Computed values

| Formula | Symmetry | Theory | Magnetic moment [μB per atom] |
|---|---|---|---|
| RbBa3Ca12Nb16O48 | Fm-3 | r2SCAN | 0.00 |
| BaPd4F12 | Im-3m, #229 | r2SCAN | 0.00 |
| PdReN2 | P-6m2 | r2SCAN | 0.00 |
| Y2AsN | Pnma, #62 | r2SCAN | 0.00 |
| ordered Rb0.5Li0.5FeCl3 | P1, #1 | r2SCAN+U+rVV10 | 0.00 |
| Sr2YCoO5 | Pbcm, #57 | r2SCAN+U | 0.00 |
| MnPtCr2O8 | Cmmm, #65 | r2SCAN+U | 0.08 |
| Ba3LaNb2O9 | P-3m1, #164 | r2SCAN | 0.02 |